AgCu2Hf3 (space group #35) was studied in r²SCAN+rVV10+SOC (remark: doubtful: it includes the strain energy of another functional's geometry), where its formation energy from the elements equals -0.1 eV atom⁻¹. B2 AlPd was studied in r²SCAN, where its cell volume per atom equals 14 Å3/atom. LaScTe6 (space group #59) was studied in r²SCAN+rVV10, where its spectral bandwidth of optical hyperbolicity equals 1.64 eV, its chroma C* equals 5, its L* equals 73, its redness (a*) equals 4, its CIE 1976 colour parameter b* equals 4 and its smallest principal plasma frequency ħω_p equals 0.39 eV. Within r²SCAN, Au2Cu4Pt3 (space group #12) is found to have an absorptive part of the interband relative permittivity at 3 eV of 10 and an absorptive part of the interband relative permittivity at 5 eV of 5.5.